According to DFT-r2SCAN, Ag2Cu3 in P4/mmm has a cell volume (10 atoms) of 138.1 Å³ and a volume per atom of 13.81 Å³.
At the PBE+D3(BJ) level, ScSbSe2Te in R3m shows a cell volume (hexagonal axes) of 398.8 Å³, a number of atoms in the cell of 15 and a volume per atom of 26.59 Å³.
At the r2SCAN+rVV10 level, Cs2RbBiCl6 in P21/c shows a cell volume of 722.4 Å³, a number of atoms in the cell of 20 and a volume per atom of 36.12 Å³.
At the r2SCAN+rVV10 level, AgHg2GaSe2S2 in Cm shows a cell volume (Z = 2) of 396.5 Å³.
According to PET-OMat-S (machine-learned potential), Sr2La2CuW2O12 in R-3m has a cell volume (hexagonal axes, 57 atoms) of 747.4 Å³.
According to DFT-HSE06, Li2NiGeO4 in C2/m has a cell volume of 138.7 Å³ and a number of atoms in the cell of 16.
At the DFT-PBEsol level, Nb3Cu2 in I4/mmm shows a cell volume of 153.0 Å³ and a number of formula units Z of 2.
At the r2SCAN+rVV10 level, MnRuI6 in C2/m shows a cell volume of 545.6 Å³ and a number of formula units Z of 2.
According to GFN1-xTB (tight binding), gamma-copper iodide has a cell volume of 237.5 Å³ and a number of atoms in the cell of 8.
At the DFT-r2SCAN level, Pb2HgSnS4 in Pmm2 shows a cell volume (8 atoms) of 197.5 Å³.
According to DFT-r2SCAN, Ca2Ga4SnGe in Cmmm has a cell volume (16 atoms) of 339.0 Å³.
According to DFT-r2SCAN, MgIn14Sn in Amm2 has a cell volume (Z = 2) of 830.4 Å³.
According to DFT-PBEsol, In3SbAs2 in Cmc21 has a cell volume (24 atoms) of 725.7 Å³.
According to MACE-MPA-0 (machine-learned potential), RuRhCo2 in R-3m has a cell volume (hexagonal axes, Z = 3) of 153.0 Å³.
At the MACE-MPA-0 (machine-learned potential) level, ZrSiO4 in I-4m2 shows a cell volume of 141.7 Å³ and a number of atoms in the cell of 12.
At the B3LYP level, filled skutterudite LaRu4Sb12 shows a cell volume (34 atoms) of 842.9 Å³.